Computed values

Within r²SCAN+rVV10 with HSE06 band edges, the sodium vacancy in PbNa2I4 [Cmmm, No. 65] (under the most favorable growth conditions for the defect) (remark: further charges may be stable) is found to have a defect formation energy at mid-gap of 0.39 eV.

CdInIO6 [P-31c] was studied in r²SCAN, where its I–O nearest-neighbor distance equals 1.89 Å, its In–O nearest-neighbor distance equals 2.16 Å and its Cd–O nearest-neighbor distance equals 2.33 Å.

Within r²SCAN, Fe2CaAsP [I4mm, No. 107] is found to have a volume dependence of the magnetic moment, ∂ln m/∂ln V of 0.93 and an incompressibility K of 57.6 GPa.

YRuRh2C [P4/mmm] was studied in r²SCAN, where its maximum ρλ over the transport axes equals 14.7 ×10⁻¹⁶ Ω m².

SnHgAg2S3Se [Cm, No. 8] (ε_[010] = +2%, uniaxial) was studied in BEEF-vdW (remark: without LO-TO splitting), where its highest optical phonon frequency at Γ equals 299 cm-1.

Zn7MgO8 [Cm, No. 8] was studied in r²SCAN, where its direction-averaged coefficient of linear thermal expansion (CLTE) at 300 K equals 4.0 ppm/K, its linear thermal expansivity α averaged over the range 300–1000 K equals 5.6 ppm/K, its mean linear CTE at 300 K (full QHA) equals 4.1 ppm/K, its average Gruneisen parameter at 300 K equals 0.63, its thermal pressure coefficient at 300 K equals 1.7 MPa/K and its zero-point lattice expansion ΔV/V equals 0.73 % of volume.

When LiClO4·3H2O (P63mc) is measured, the refractive index is 1.483 (at 589 nm, in the basal plane) and the refractive index is 1.4384 (hexagonal, single crystal, at 589 nm, along c, 298 K). LiClO4·3H2O [P63mc] was studied in r²SCAN and r²SCAN+rVV10, where its ordinary refractive index equals 1.522 and its refractive index for light polarized along the c axis equals 1.474.

Substitutional sulfur on the oxygen site in tantalum pentoxide [Cm, No. 8] (2a (0.59, 0, 0.37)) was studied in r²SCAN with HSE06 band edges (remark: further charges may be stable), where its ZPL energy for hole capture by the +3 charge state equals 2.47 eV.

Within HSE06 + spin-orbit coupling, p-type carriers in AgCsCl3 [I4/mmm, No. 139] is found to have a maximum PF/τ at 300 K of 0.034 ×10¹⁰ W/(m K² s), a maximum PF/τ at 600 K of 0.52 ×10¹⁰ W/(m K² s) and a maximum PF/τ at 900 K of 1.6 ×10¹⁰ W/(m K² s).

CrAgF7 [C2/m, No. 12] was studied in r²SCAN+U+rVV10 (remark: the magnetic order is undecided), where its max. atomic moment equals 0.87 Bohr magnetons and its volume magnetization μ_0M equals 0.09 T.

Ir6YGe3Si [P-6m2, No. 187] was studied in r²SCAN, where its Si quadrupolar asymmetry parameter η_Q equals 0.00.

Ia-3 silver hexafluoroantimonate (110)/Fd-3m silicon(110) was studied in r²SCAN+rVV10 with HSE06 band edges, where its valence-band offset (AgSbF6 minus Si) equals -1.34 eV and its conduction-band offset (AgSbF6 minus Si) equals 0.88 eV.